{"compound": "ScPO4", "space_group": "Cmcm", "observed": "ScPO4 (tetragonal, I41/amd): density 3.7 g/cm³", "method": "r²SCAN", "density [g/cm^3]": 3.29, "decomposition energy (negative if stable) [meV/atom]": 61, "cohesive energy [eV atom⁻¹]": 6.23}
{"compound": "cubic Na2RhSb", "space_group": "F-43m", "method": "r²SCAN", "density [g/cm^3]": 5.95, "decomposition energy (negative if stable) [meV/atom]": 293, "cohesive energy [eV atom⁻¹]": 2.73, "electronic density of states at the Fermi level N(E_F) [per eV per atom]": 0.62}
{"compound": "cubic CsAcTe2", "space_group": "Fm-3m", "method": "r2SCAN+rVV10", "density [g/cm^3]": 6.92, "decomposition energy (negative if stable) [meV/atom]": 264, "cohesive energy [eV atom⁻¹]": 3.92}
{"compound": "LiBaPt3Ga", "space_group": "Amm2", "method": "r²SCAN", "density [g/cm^3]": 11.77, "cohesive energy [eV atom⁻¹]": 4.65, "electronic density of states at the Fermi level N(E_F) [per eV per atom]": 0.33}
{"compound": "tetragonal PtAl5", "space_group": "P4/mmm", "method": "r²SCAN", "density [g/cm^3]": 5.910, "mean nearest-neighbor separation [angstrom]": 2.747, "lattice parameter a [angstrom]": 2.833, "unit-cell edge length c [angstrom]": 11.55, "average distance from the Pt site to its 12 nearest neighbors [angstrom]": 2.720}
{"compound": "orthorhombic Ga(NH2)F2", "space_group": "Imm2", "method": "r2SCAN+rVV10", "density [g/cm^3]": 3.52, "decomposition energy (negative if stable) [meV/atom]": 57, "cohesive energy [eV atom⁻¹]": 3.95}
{"compound": "monoclinic Ni3Fe2O6", "space_group": "C2/m", "method": "r²SCAN", "density [g/cm^3]": 5.93, "decomposition energy (negative if stable) [meV/atom]": 83, "cohesive energy [eV atom⁻¹]": 5.01}
{"compound": "CsLiBr2", "space_group": "P4/nmm", "method": "r²SCAN", "density [g/cm^3]": 3.72, "decomposition energy (negative if stable) [meV/atom]": -4, "cohesive energy [eV atom⁻¹]": 3.12}
{"compound": "hexagonal Li2BeSi", "space_group": "P63/mmc", "method": "r²SCAN", "density [g/cm^3]": 1.52, "decomposition energy (negative if stable) [meV/atom]": -18, "cohesive energy [eV atom⁻¹]": 3.13, "electronic density of states at the Fermi level N(E_F) [per eV per atom]": 0.09}
{"compound": "hexagonal YHg2", "space_group": "P6/mmm", "method": "GGA-PBE", "density [g/cm^3]": 11.11, "cohesive energy [eV atom⁻¹]": 1.94, "electronic density of states at the Fermi level N(E_F) [per eV per atom]": 0.64}
{"compound": "Pd2ZrSi2", "space_group": "I4/mmm", "method": "GGA-PBEsol", "density [g/cm^3]": 7.691, "mean nearest-neighbor separation [angstrom]": 2.470, "lattice parameter a [angstrom]": 3.906, "unit-cell edge length c [angstrom]": 10.20, "average distance from the Pd site to its 4 nearest neighbors [angstrom]": 2.411}
{"compound": "tetragonal NbMoSi4", "space_group": "P4/mmm", "method": "r2SCAN+rVV10", "density [g/cm^3]": 6.00, "decomposition energy (negative if stable) [meV/atom]": 62, "cohesive energy [eV atom⁻¹]": 5.81, "electronic density of states at the Fermi level N(E_F) [per eV per atom]": 0.21}
{"compound": "triclinic HgC4F6", "space_group": "P-1", "method": "r2SCAN+D4", "density [g/cm^3]": 3.92, "decomposition energy (negative if stable) [meV/atom]": 524}
{"compound": "triclinic Cs2PSe5", "space_group": "P-1", "method": "r2SCAN+rVV10", "density [g/cm^3]": 4.15, "decomposition energy (negative if stable) [meV/atom]": 2, "cohesive energy [eV atom⁻¹]": 3.11}
{"compound": "rhombohedral Li3MgNCl2", "space_group": "R3m", "method": "r²SCAN", "density [g/cm^3]": 2.11}
{"compound": "rhombohedral NiCrF6", "space_group": "R-3", "method": "r2SCAN+U", "density [g/cm^3]": 4.00, "decomposition energy (negative if stable) [meV/atom]": -41}
{"compound": "HfCoGe", "space_group": "Pnma", "method": "r²SCAN", "density [g/cm^3]": 11.36, "decomposition energy (negative if stable) [meV/atom]": -75, "cohesive energy [eV atom⁻¹]": 5.62, "electronic density of states at the Fermi level N(E_F) [per eV per atom]": 0.41}
{"compound": "tetragonal NaThHf2Pd5", "space_group": "P4/nmm", "method": "r2SCAN+rVV10", "density [g/cm^3]": 10.75, "decomposition energy (negative if stable) [meV/atom]": 106, "cohesive energy [eV atom⁻¹]": 5.41, "electronic density of states at the Fermi level N(E_F) [per eV per atom]": 0.42}
{"compound": "cubic Mg2RuCd", "space_group": "Fm-3m", "method": "r2SCAN+rVV10", "density [g/cm^3]": 6.51, "cohesive energy [eV atom⁻¹]": 2.88, "electronic density of states at the Fermi level N(E_F) [per eV per atom]": 0.437}
{"compound": "cubic MgCr2Te4", "space_group": "Fd-3m", "method": "r²SCAN", "density [g/cm^3]": 5.40, "decomposition energy (negative if stable) [meV/atom]": 11, "cohesive energy [eV atom⁻¹]": 3.16}
{"compound": "NaBa2ScO2(O2)2", "space_group": "C2", "method": "r²SCAN", "density [g/cm^3]": 4.96, "cohesive energy [eV atom⁻¹]": 5.01}
{"compound": "K2MoCl6", "space_group": "Fm-3m", "method": "r2SCAN+U", "density [g/cm^3]": 2.64, "decomposition energy (negative if stable) [meV/atom]": -38}
{"compound": "hexagonal LaAu2", "space_group": "P6/mmm", "method": "r²SCAN", "density [g/cm^3]": 12.14, "cohesive energy [eV atom⁻¹]": 4.48, "electronic density of states at the Fermi level N(E_F) [per eV per atom]": 0.72}
{"compound": "orthorhombic BaCrHO2", "space_group": "Amm2", "method": "r²SCAN", "density [g/cm^3]": 5.71, "cohesive energy [eV atom⁻¹]": 4.81}
{"compound": "PaRhZn", "space_group": "P63/mmc", "method": "r²SCAN", "density [g/cm^3]": 12.08, "decomposition energy (negative if stable) [meV/atom]": -6, "cohesive energy [eV atom⁻¹]": 4.95, "electronic density of states at the Fermi level N(E_F) [per eV per atom]": 0.66}
{"compound": "BiIO4", "space_group": "C2/m", "method": "r2SCAN+rVV10", "density [g/cm^3]": 7.46, "decomposition energy (negative if stable) [meV/atom]": 82, "cohesive energy [eV atom⁻¹]": 3.35}
{"compound": "tetragonal Fe4OS3", "space_group": "P4mm", "method": "r2SCAN+rVV10", "density [g/cm^3]": 4.01, "decomposition energy (negative if stable) [meV/atom]": 141, "cohesive energy [eV atom⁻¹]": 4.60}
{"compound": "CsKWO4", "space_group": "Cmcm", "method": "r²SCAN", "density [g/cm^3]": 4.28, "cohesive energy [eV atom⁻¹]": 5.31}
{"compound": "Sc4OsSnBi2", "space_group": "P4/mmm", "method": "r²SCAN", "density [g/cm^3]": 8.33, "decomposition energy (negative if stable) [meV/atom]": 232, "cohesive energy [eV atom⁻¹]": 4.51, "electronic density of states at the Fermi level N(E_F) [per eV per atom]": 0.41}
{"compound": "monoclinic PdTa2S5", "space_group": "C2/m", "method": "GGA-PBE", "density [g/cm^3]": 6.67, "decomposition energy (negative if stable) [meV/atom]": -3, "cohesive energy [eV atom⁻¹]": 5.31, "electronic density of states at the Fermi level N(E_F) [per eV per atom]": 0.34}
{"compound": "hexagonal Lu2PuB2", "space_group": "P-6m2", "method": "GGA-PBE", "density [g/cm^3]": 11.60, "decomposition energy (negative if stable) [meV/atom]": 75, "cohesive energy [eV atom⁻¹]": 5.18, "electronic density of states at the Fermi level N(E_F) [per eV per atom]": 1.32}
{"compound": "orthorhombic BaPb", "space_group": "Cmcm", "method": "r2SCAN+rVV10", "density [g/cm^3]": 7.01, "decomposition energy (negative if stable) [meV/atom]": -48, "cohesive energy [eV atom⁻¹]": 3.45, "electronic density of states at the Fermi level N(E_F) [per eV per atom]": 0.28}